Computed values

## NiPd3Si4 (P21/m, #11), at 300 K
DFT (r2SCAN) results
3rd-order/2nd-order force ratio in percent for thermal displacements with classical statistics: 19
100 × τ_4ph⁻¹/τ_total⁻¹ for heat-carrying modes: 5
percent of lattice heat conduction due to interband phonon tunneling: 5

## Ba3SrHf4O12 (I4/mmm, #139)
DFT (r2SCAN) results
total magnetic moment per atom: 0.00 μ_B/atom

## ScInAl2N4 (P-4m2, #115), +0.8% biaxial strain in the (001) plane
PBEsol on HSE06 bands+SOC results
300 K electron mobility averaged over x, y and z: 786.2 cm2/V·s
average in-plane electron mobility at 300 K (strain plane): 770.7 cm2/V·s
out-of-plane component of the electron mobility μn under in-plane strain (300 K): 817.1 cm2/V·s
μp at 300 K (isotropic average): 34.30 cm2/V·s
average μh in the strain plane at 300 K: 39.45 cm2/V·s
μh,⊥ (⊥ to strained plane, T = 300 K): 24.00 cm2/V·s

## Sc2Rh4Cu2B (I4/mmm, #139), C_B, 1 in 4
DFT (r2SCAN) results
a: 5.723 Å
c: 7.453 Å
avg. dopant–NN distance (6 neighbors): 1.998 Å
relative change in mean atomic volume: -0.231 %

## MnAs2Se4 (C2/m, #12)
r2SCAN+rVV10 results
first-neighbor distance r(As–Se): 2.41 Å
first-neighbor distance r(Mn–Se): 2.64 Å

## β-NaFeO2-type MgSnN2
r2SCAN shifted to the HSE06 gap results
theoretical excess of the optical onset over the energy gap: 0.06 eV
direct optical absorption onset E_onset at 10 μm⁻¹: 3.16 eV
α_dir(589 nm): 0.00 per μm
maximum theoretical PV efficiency for a 0.5-micrometer-thick absorber (direct absorption only): 15.5 %

## Pr(NH2SO3)3·2H2O (P-1, #2)
r2SCAN+rVV10 results
atomic volume: 10.1 Å³ per atom

## CuMg2GaSe4 (I-42m, #121), at 300 K
DFT (r2SCAN) results
phononic part of the thermal conductivity for heat flow along the crystallographic a axis: 5.9 W/m·K
κ_lat (b axis): 5.9 W/m·K
κL,c: 5.5 W/m·K

## CuSiF6 (P-1)
r2SCAN+U results
remark: the magnetic order is undecided
total magnetic moment per atom: 0.12 μ_B/atom

## TaRh2Al (P4/mmm, #123), -3% uniaxial strain along [110]
DFT-PBEsol results
theoretical band gap: 0.00 eV

## Ni2CoO3 (P63/mmc, #194)
r2SCAN+U results
density ρ: 6.64 g/cm³
decomposition energy ΔEd (compound minus competing phases): 31 meV/atom

## Sc6Pd5Ge (Immm, #71)
DFT (r2SCAN) results
scandium 3d density of states at the Fermi energy per eV per scandium atom: 0.65
palladium 4d density of states at the Fermi energy per eV per palladium atom: 0.20
germanium 4s density of states at the Fermi energy per eV per germanium atom: 0.023
germanium 4p density of states at the Fermi energy per eV per germanium atom: 0.38

## Ti5FeSb2 (I4/mcm, #140)
DFT (r2SCAN) results
theoretical band gap: 0.00 eV

## Hf6MnRu5 (Immm, #71)
DFT (r2SCAN) results
ΔEf: -0.72 eV/atom

## Mg5AuZn4 (P4/mmm)
DFT (r2SCAN) results
ΔEf: -0.18 eV/atom

## Gd6RuCl10 (P-1, #2), 155Gd Mössbauer spectroscopy
r2SCAN+rVV10 results
average Mössbauer isomer shift (IS) referenced to a source in a matrix of SmPd3: 0.54 mm/s